DFT results

HSE06 hybrid DFT gives moëloite (Pb6Sb6S17) a theoretical band gap of 1.6 eV.